Calculated properties

Task: estimate the PBEsol + SOC result for PdPt2Sn4 (space group R-3m).
Answer: phonon energy below which half of the resistivity at 77 K lies 8.1 meV

Task: estimate the r2SCAN meta-GGA result for Sc2CoCu2 (space group I4/mmm).
Answer: states at the Fermi level per eV per atom of its element (Sc 3d) 0.42, states at the Fermi level per eV per atom of its element (Co 3d) 0.19 and states at the Fermi level per eV per atom of its element (Cu 3d) 0.048

Task: estimate the r2SCAN meta-GGA result for URuH6 (space group R-3m).
Answer: magnetisation 0.36 T

Q: What does r2SCAN meta-GGA give for Mn2Pt9In (space group P4/mmm)?
A: The states at Fermi level with spin-orbit coupling is 0.77 per eV per atom.

Task: estimate the HSE06 hybrid DFT result for the inner-shell 3d5/2 electrons of Nb atoms in niobium subcarbide (space group P-3m1).
Answer: binding energy from the Fermi level 202.15 eV

Q: What does HSE06 + SOC give for electron transport in Ba4Au2AsP (space group P2/m)?
A: The Seebeck coefficient at 300 K (doping 1e+18 per cm³) is -434 μV/K, the Seebeck coefficient at 300 K (doping 1e+19 per cm³) is -247 μV/K, the Seebeck coefficient at 300 K (doping 1e+20 per cm³) is -97 μV/K and the Seebeck coefficient at 300 K (doping 1e+21 per cm³) is -28 μV/K.

Task: estimate the r2SCAN meta-GGA result for La3RuCu (space group P-1).
Answer: plasma frequency 2.41 eV, rms Fermi velocity 3.00 ×10⁵ m/s, resistivity times mean free path 27.1 ×10⁻¹⁶ Ω m², lowest plasma frequency 2.00 eV, highest plasma frequency 2.75 eV and resistivity times mean free path along best axis 21.4 ×10⁻¹⁶ Ω m²

Q: What does r2SCAN+rVV10 give for B3 BeTe(110) deposited on tetragonal CuGaS2(101)?
A: The work of separation is 0.655 J/m², the shortest distance across is 2.06 Å and the interface dipole is -0.0341 eV.

Task: estimate the r2SCAN+U result for Ra4Cu2Sc2O9 (space group Fmmm).
Answer: field gradient Vzz (Sc) 4.85 ×10²¹ V/m², field gradient's asymmetry (Sc) 0.25, quadrupole coupling size (Sc) 25.8 MHz and highest NQR line (Sc) 5.50 MHz

Task: estimate the r2SCAN meta-GGA result for copper metagermanate (space group R-3).
Answer: highest phonon frequency 874 cm-1, highest longitudinal phonon frequency at gamma 872 cm-1, mean phonon frequency 392 cm-1, Debye temperature of the mean phonon frequency 753 K, widest phonon gap 107 cm-1 and zero point energy 73.0 meV/atom

Q: What does r2SCAN+rVV10 shifted to the HSE06 gap give for InPSe3S (space group P1)?
A: The refractive index at long wavelengths is 2.55, the electronic permittivity is 6.50, the refractive index at 589 nm is 2.75, the birefringence at long wavelengths is 0.101, the birefringence at 589 nm is 0.106 and the onset of direct absorption at 1 per μm is 2.97 eV.

Q: What does HSE06 hybrid DFT give for orthorhombic indium orthovanadate (structure from r2SCAN relaxation)?
A: The theoretical least direct gap is 4.71 eV.

Q: What does r2SCAN+D3(BJ)-ATM give for the point defect v_Zn (q = 0) (next to 4 Cu, 2 Rh and 6 Zn) in RhCu2Zn5 (space group C2/m) (32-site supercell, all Δμ = 0 relative to the elemental phases)?
A: The formation energy is 1.25 eV.

Task: estimate the PBEsol+DMFT result for Ni2CuSb (space group Fm-3m).
Answer: largest lasting moment of a d shell in the paramagnet 0.037 μB, largest instantaneous moment of a d shell 0.920 μB and mass enhancement of the quasiparticles 1.236

Q: What does r2SCAN+rVV10 give for Nb2PdS6 (space group C2/m)?
A: The reflectance (450 nm) is 35 %, the reflectance (550 nm) is 36 %, the reflectance (633 nm) is 35 % and the reflectance (650 nm) is 34 %.

Q: What does r2SCAN meta-GGA give for Ca2Ni3AlP4 (space group P-4m2)?
A: The unscreened plasma energy of free electrons is 3.14 eV, the least unscreened plasma energy over polarisations is 1.98 eV, the lowest plasmon is 17.82 eV, the sunlight absorbed by an opaque piece is 53 %, the daylight through a 10 nm film is 39 % and the width of hyperbolic range is 0.00 eV.